Calculated properties

When tetragonal Mg₃Pt₄Sn (I4/mmm) is calculated with r2SCAN, the elastic modulus c11 is 219 GPa, the elastic modulus c12 is 103 GPa, the elastic modulus c13 is 121 GPa, the elastic modulus c33 is 193 GPa, the elastic modulus c44 is 79.8 GPa and the elastic modulus c66 is 86.0 GPa. When V_Si in β-lutetium disilicate (in the growth that favours it most) is calculated with r²SCAN with HSE06 band edges, the E_f(q = +3, EF = E_VBM) is 2.06 eV, the E_f(q = +2, EF = E_VBM) is 3.33 eV, the E_f(q = +1, EF = E_VBM) is 4.64 eV, the E_f(q = 0, EF = E_VBM) is 6.95 eV and the E_f(q = -1, EF = E_VBM) is 9.68 eV. When beta-Cu₅O₂(SeO₃)₂Cl₂ is calculated with r2SCAN, the me* is 16.00 m0. We ran HSE06 + SOC on holes in monoclinic BiInAl₂S₆ (C2/c) and found that its absolute Seebeck coefficient S(T = 900 K) at doping level N = 1e+18 cm⁻³ is 656 uV/K, its absolute Seebeck coefficient S(T = 900 K) at doping level N = 1e+19 cm⁻³ is 458 uV/K, its absolute Seebeck coefficient S(T = 900 K) at doping level N = 1e+20 cm⁻³ is 264 uV/K and its absolute Seebeck coefficient S(T = 900 K) at doping level N = 1e+21 cm⁻³ is 93 uV/K. When rhombohedral CrVMo₂O₆ (R3) is calculated with r²SCAN+U, the Cr root mean square displacement (1D RMSD) at 298 K is 0.057 Å, the V root mean square displacement (1D RMSD) at 298 K is 0.060 Å, the Mo root mean square displacement (1D RMSD) at 298 K is 0.056 Å and the O root mean square displacement (1D RMSD) at 298 K is 0.070 Å. When orthorhombic TiIrCu (Cmcm) is calculated with r2SCAN, the Im ε_inter at ħω = 3 eV is 24 and the Im ε_inter at ħω = 5 eV is 9.7. When tetragonal ThNi₂Si₂ (I4/mmm) is calculated with r2SCAN, the bare conduction-electron plasma energy Ep is 4.76 eV, the lowest bare plasma energy over all polarisations is 4.25 eV, the lowest bulk plasmon energy is 16.43 eV, the percentage of solar radiation absorbed by an opaque slab is 48 %, the fraction of daylight transmitted by a 10-nm-thick film is 27 % and the hyperbolic bandwidth is 0.00 eV. We ran r2SCAN on orthorhombic La₂MnSi (Amm2) and found that its Mn–Si nearest-neighbor distance is 2.59 Å and its La–Mn nearest-neighbor distance is 3.19 Å. When monoclinic Cs₂Sm₂ZrS₆ (C2/m) is calculated with r²SCAN+rVV10 (remark: 4f levels left out), the energy above the convex hull is 17 meV per atom and the mass per unit volume is 4.20 g cm⁻³. When Y4Au3Al (Pmm2) is calculated with r2SCAN, the B0 is 81 GPa. When tetragonal Sr₂MnTiO₆ (P4/mmm) (at 300 K) is calculated with r²SCAN+U, the frequency ω at which the normalized cumulative κL of 100 nm grains reaches 50% is 176 cm-1 and the frequency ω at which the normalized cumulative κL of 100 nm grains reaches 90% is 379 cm-1. When ZrFe4Pd (F-43m) is calculated with r2SCAN, the average volume of zirconium atoms by Bader partitioning is 13.3 Å³, the average volume of iron atoms by Bader partitioning is 12.9 Å³ and the average volume of palladium atoms by Bader partitioning is 18.5 Å³. We ran r²SCAN+rVV10 on the hexagonal SrAg₅(0001)/fcc Ag(111) interface and found that its work of separation (WoS) is 2.08 J/m², its minimum interfacial distance is 2.83 Å and its work function difference (film minus the substrate) is -0.32 eV. We ran r²SCAN+U on Ba2ZnWO6 (Fm-3m) and found that its modulus of elasticity in shear is 62 GPa and its Young's modulus is 162 GPa. We ran r2SCAN on monoclinic Y₂Ta₄Al₃C₃ (C2/c) and found that its net spin moment with SOC is 0.72 μB per formula unit. When orthorhombic Ag₃CuRu₂ (Amm2) is calculated with mBEEF, the total magnetic moment per atom is 0.64 Bohr magnetons per atom.